Calculated properties

[r²SCAN] SrAl4 (I4/mmm): R(450 nm) = 65 %, R(550 nm) = 58 %, R(633 nm) = 59 %, R(650 nm) = 59 %
[PBEsol+D3] cinnabar (HgS) (P3_221, No. 154), +1.6% biaxial strain in the (11-20) plane: lowest zone-center optical phonon frequency (negative if imaginary) = 39.28 cm^-1
[r²SCAN] TiVGaN (P-3m1), (10-12) surface: γ_surf = 2.1 J/m^2
[HSE] Cs2BaV3F12 (C2/m, No. 12): calculated energy gap for one spin direction = 7.89 eV
[r2SCAN+rVV10 with HSE06 band edges] NaInSe2(10-14) (R-3m) with a Bi2O2Se(103) (I4/mmm) overlayer: valence-band offset (Bi2O2Se minus NaInSe2) = 0.127 eV
[r²SCAN] Pt9ZnIn2 (P4/mmm, No. 123): distance between nearest platinum atoms = 2.74 Å, dNN(Pt–Zn) = 2.74 Å, dNN(Pt–In) = 2.81 Å
[r2SCAN + SOC] DyAs (Fm-3m), electrons (remark: The undoped crystal's own electrons and holes change the coefficient by 10 μV/K or more up to 10²⁰ per cm³ at 300 K, up to 10²¹ at 600 K and up to 10²¹ at 900 K, and the second set's often at heavier doping and lower temperature too. Those values hang on the overlap, and on giving electrons and holes the same relaxation time. r2SCAN can close a real gap. In the DFT code and without spin-orbit coupling, HSE06 gives these bands no gap): thermopower at 900 K for a doping level of 1e+18 cm⁻³ = -19 μV/K, thermopower at 900 K for a doping level of 1e+19 cm⁻³ = -19 μV/K, thermopower at 900 K for a doping level of 1e+20 cm⁻³ = -22 μV/K, thermopower at 900 K for a doping level of 1e+21 cm⁻³ = -36 μV/K
[r²SCAN] Ca3Mg4Ge4 (Immm, No. 71): absorption cross section per unit volume of a small sphere in water from 400 to 700 nm = 6.8 μm²/μm³, absorption cross section per unit volume of a small sphere in water from 700 to 1350 nm = 1.0 μm²/μm³
[HSE] Hf3ZrN3(11-20) surface (R3m, No. 160), 8.0 Å film: calculated bandgap = 0.0 eV
[LDA] Hg2TeF5 (Cm): magnetic moment per atom = 0.0 μ_B/atom
[r2SCAN with HSE06 band edges] Ba3MgTa2O9 (P-3m1, No. 164), substitutional Fe impurity at the Mg site, in the growth that favours it most (remark: further charges may be stable): formation energy at the VBM for charge state +2 = -4.01 eV, formation energy at the VBM for charge state +1 = -2.99 eV, formation energy at the VBM for charge state -1 = 4.50 eV
[r²SCAN] Ni3AuZn2 (P4/mmm): plasma frequency = 5.37 eV, √⟨v_F²⟩ = 5.93 ×10⁵ m/s, interconnect figure of merit ρλ = 10.8 ×10⁻¹⁶ Ω m², min. plasma freq. = 5.22 eV, ωp,max = 5.66 eV, ρλ product along the best axis = 9.49 ×10⁻¹⁶ Ω m²
[HSE] double perovskite Ca2ScSbO6, substitutional Fe impurity at the Sc site: E(−3/−1) - E_VBM = 5.33 eV, E_CBM - E(−3/−1) = 0.45 eV
[r²SCAN] monoclinic PrSc3(BO3)4: Pr phonon band center = 125 cm^-1, Sc phonon band center = 286 cm^-1, B phonon band center = 896 cm^-1, O phonon band center = 492 cm^-1
[r2SCAN+rVV10] Ba2SrAl2As4 (C2/m, No. 12), at 300 K: third-order force as a percentage of the second-order force for classical thermal displacements = 19, four-phonon percentage of the total scattering rate of heat-carrying phonons = 6, off-diagonal contribution to lattice thermal conductivity in percent = 3
[r2SCAN+rVV10] P4132 Mo3Al2C(110) on Fm-3m HfO2(110): shortest nearest-neighbor distance across the interface = 1.75 Å, dipole-induced potential shift at the interface = 1.96 eV
[r2SCAN shifted to the HSE06 gap] Pm5Re2O12 (C2/m, No. 12) (remark: 4f levels left out): calculated excess of the optical onset over the energy gap = 0.13 eV, direct absorption edge (α = 10 μm⁻¹) = 1.31 eV, direct-transition absorption coefficient α(589 nm) = 4.4 per μm, ideal solar cell efficiency for a 0.5 μm thick absorber with direct absorption only = 18.9 %
[r²SCAN] HfNbNi6 (P-6m2, No. 187): G-modulus = 89.3 GPa, Young's modulus E = 236 GPa, lateral contraction ratio ν = 0.32, density ρ = 10.5 g cm⁻³, hydrostatic bulk modulus = 216 GPa, universal anisotropy index A^U = 0.36
[r2SCAN+rVV10] C11H14N2OS (P-1): E above hull = 132 meV per atom, E_coh per atom = 4.75 eV atom⁻¹, density ρ = 1.38 g cm⁻³
[r²SCAN] GaN, F-P pair (F_i–P_N): metastable E(+2/+3) - E_VBM = 0.51 eV, metastable E(+1/+2) - E_VBM = 0.18 eV, metastable E(0/+1) - E_VBM = 1.03 eV, metastable E(−1/0) - E_VBM = 0.73 eV
[r²SCAN] Ti12Al3Si (Pmmm, No. 47): magnetisation μ0M = 0.047 T, spin polarisation at the Fermi level = 7 %
[r²SCAN] Ra2AcNbO6 (C2/m, No. 12): E above hull = 0.0 meV per atom, E_coh per atom = 6.18 eV atom⁻¹, density ρ = 8.30 g cm⁻³, formation energy E_f calculated with spin–orbit coupling (SOC) = -3.188 eV atom⁻¹
[r2SCAN+rVV10] Ge32Se39Te29 glass (remark: a learned potential made the glass; this method failed its lab check; its conductivities tend to be low): Allen-Feldman thermal conductivity at 600 K = 0.138 W/m·K
[HSE] CrHfCN (P4/mmm, No. 123): max. atomic spin moment ms = 2.709 μB
[r2SCAN + SOC] VMnNi2 (P4/mmm): local orbital moment on V for spin quantisation along the c axis = -0.018 μB, local orbital moment on Ni for spin quantisation along the c axis = 0.019 μB, orbital magnetic moment of vanadium with spins along the a axis = -0.010 μB, orbital magnetic moment of nickel with spins along the a axis = 0.019 μB
[r2SCAN+rVV10] TeF4 (P2_12_12_1, No. 19): E above hull = 24 meV per atom, E_coh per atom = 3.46 eV atom⁻¹, density ρ = 4.46 g cm⁻³, formation energy E_f calculated with spin–orbit coupling (SOC) = -2.233 eV atom⁻¹; vs measured: TeF4 (orthorhombic, P212121): density 4.21 g/cm³ (single crystal, from lattice constants, X-ray diffraction)
[mBJ] GaAlN2 (R3m, No. 160), at 2 GPa: calculated Eg^dir = 3.811 eV
[r²SCAN] AgBeAlO3 (P3m1), temperature: 300, grain: 20: c-axis lattice thermal conductivity at 300 K from the Boltzmann transport equation with r2SCAN = 24.42 W/m·K
[r²SCAN] Ba2HoPaO6 (Fm-3m, No. 225): dNN(Pa–O) = 2.17 Å, dNN(Ho–O) = 2.22 Å, dNN(Ba–O) = 3.10 Å
[r2SCAN+rVV10] Na2SrCeTe4 (P2/m, No. 10): electron effective mass along [010] = 10 m_0
[r2SCAN + SOC] Sn2SeS3 (Cm, No. 8) (remark: The undoped crystal's own electrons and holes change the coefficient by 10 μV/K or more up to 10¹⁸ per cm³ at 900 K, and the second set's often at heavier doping and lower temperature too. Those values hang on the gap, and on giving electrons and holes the same relaxation time. r2SCAN usually makes a gap too narrow. HSE06 gives these bands a gap of 1.79 eV): relaxation-time-normalized electrical conductivity of the undoped crystal along its most conductive axis at 900 K = 0.0074 ×10¹⁸ per Ω m s, intrinsic conductivity per relaxation time σ/τ at 900 K along the second most conductive axis = 0.0053 ×10¹⁸ per Ω m s, electrical conductivity divided by relaxation time (undoped, third-best conducting axis, 900 K) = 0.0019 ×10¹⁸ per Ω m s
[HSE06 + SOC] cuprite (Cu2O), electron carriers: thermopower at 300 K for a doping level of 1e+18 cm⁻³ = -475 μV/K, thermopower at 300 K for a doping level of 1e+19 cm⁻³ = -280 μV/K, thermopower at 300 K for a doping level of 1e+20 cm⁻³ = -110 μV/K, thermopower at 300 K for a doping level of 1e+21 cm⁻³ = -30 μV/K